Simulation summary

1. L12 Ni3Ga: r2SCAN+rVV10 cell volume V (Z = 1) 44.00 Å³, volume per atom 11.00 Å³
2. hexagonal MoSSe (P-6m2, No. 187): GFN1-xTB (tight binding) (remark: doubtful: it relaxed to a cell whose proportions differ from the given one's by over 8%) cell volume V (Z = 2) 113.9 Å³